DFT results

Zr5GaBi in P-6, NSP calculation by DFT-r2SCAN -> volumetric mass density 7.75 g cm⁻³, cohesive energy per atom 5.21 eV/atom, D(EF) 0.641 per eV per atom
ZnBe3Te4 in P-43m, F_Te by DFT-HSE06 -> charge-state transition level (1+/1−) referenced to the VBM 1.46 eV, charge-state transition level (1+/1−) under the CBM 1.25 eV
AgIn2AsSe2 in I-4m2 by r²SCAN+rVV10 -> shear modulus G 16.2 GPa, modulus of elasticity 44.2 GPa, Poisson's ratio (μ) 0.37, volumetric mass density 5.68 g cm⁻³, bulk modulus 55.2 GPa, universal anisotropic index 0.71
Li2Sr6Cr2ON8 in P-1 by r²SCAN shifted to the HSE06 gap -> long-wavelength refractive index 2.35, high-frequency dielectric constant ε∞ 5.52, n at 589 nm 2.53, birefringence Δn at long wavelengths 0.045, birefringence at a wavelength of 589 nm 0.068, V-number 8.0
Mo3B4 in Immm by DFT-r2SCAN -> K0 322 GPa
PdGeS3 in C2/m by r²SCAN+SOC (remark: The undoped crystal's own electrons and holes change the coefficient by 10 μV/K or more up to 10¹⁸ per cm³ at 900 K, and the second set's often at heavier doping and lower temperature too. Those values hang on the gap, and on giving electrons and holes the same relaxation time. r2SCAN usually makes a gap too narrow) -> intrinsic Seebeck coefficient along the direction of highest electrical conductivity at 900 K -655 uV/K, zero-doping Seebeck coefficient at 900 K in the second most conductive principal direction -472 uV/K
Cd3Be2Te5 in Imm2 by DFT-PBEsol (remark: without LO-TO splitting) -> ω_max(Γ) 449 cm-1
La2PtAl in Amm2 by DFT-r2SCAN -> total DOS at the Fermi energy calculated with SOC 1.05 per eV per atom, cohesive energy with SOC 4.92 eV/atom